{"formula": "cubic intermetallic Li2CuGa", "sg": "#216", "xc": "r2SCAN meta-GGA", "lowest principal value of ρ_e-ph at 300 K from the r2SCAN functional [μΩ·cm]": 7.01}